Simulation summary

Calculations on Cu8SiGe3S12 in P1 with DFT-r2SCAN yield a unit cell volume (24 atoms) of 454.8 Å³ and a volume per atom of 18.95 Å³. With r2SCAN+rVV10, we obtain for Cs2IrOCl5 in Cmcm a unit-cell volume of 985.0 Å³ and a number of atoms in the cell of 36. With r2SCAN+rVV10, we obtain for ZnNiSb2S5 in P3m1 a volume of the conventional unit cell (72 atoms) of 1536 Å³. Calculations on In3GaPAs3 in Pm with PET-OMAD-S (machine-learned potential) yield a volume of the unit cell of 208.8 Å³, a number of atoms in the cell of 8 and a volume per atom of 26.10 Å³. Calculations on Na3In2F5 in I4/mmm with DFT-PBEsol yield a volume of the conventional unit cell of 301.3 Å³, a number of atoms in the cell of 20 and a volume per atom of 15.07 Å³. With DFT-r2SCAN, we obtain for Sc6YGaO12 in R-3 a unit-cell volume (hexagonal axes) of 721.1 Å³ and a number of atoms in the cell of 60. With SevenNet-0 (machine-learned potential), we obtain for SrLaZnNbO6 in P1 a unit cell volume of 132.8 Å³ and a number of formula units Z of 1. Calculations on Eu2W3O12 in C2/c with r2SCANh yield a cell volume (68 atoms) of 944.5 Å³.